At the r²SCAN level, an ordered HgTe$_{0.8}$Se$_{0.2}$(10$\bar{1}$1) slab in R3m, rhombohedral shows a surface energy of 0.21 J/m2. At the MS-PBEl level, a Mg$_{5}$NiZn$_{4}$(110) slab in P4/mmm, tetragonal (9.0 Å thin film) (remark: doubtful: it includes the strain energy of another functional's geometry) shows a surface energy of 0.87 J/m2. At the r²SCAN level, an AmP(110) slab in Fm$\bar{3}$m, cubic (11.9 Å thin film) shows a surface energy of 1.31 J/m2. At the r²SCAN level, a GeMg$_{4}$O$_{16}$Ti$_{5}$(10$\bar{1}$) slab in Cm, monoclinic shows a surface energy of 1.14 J/m2.